DFT results

| crystal | space group | method | remark | result |
|---|---|---|---|---|
| O6 Ta1 Y1 Zr1 | P4_2nm | r2SCAN meta-GGA | without LO-TO splitting | highest optical phonon frequency at Γ 821 cm⁻¹ |
| K2 Pt1 S2 | Immm | r2SCAN+rVV10 | - | K0 43 GPa |
| SrZnIn | P63/mmc | r2SCAN meta-GGA | - | Zn NQCC (absolute value) 23.2 MHz; highest ν_NQR(Zn) 6.96 MHz; main component Vzz of the EFG tensor at In 18.4 ×10²¹ V/m²; EFG asymmetry parameter η at the In site 0.00; In NQCC (absolute value) 343 MHz; highest ν_NQR(In) 57.1 MHz |
| EuAgP | P63/mmc | r2SCAN meta-GGA | - | main component Vzz of the EFG tensor at P -3.93 ×10²¹ V/m²; EFG asymmetry parameter η at the P site 0.00 |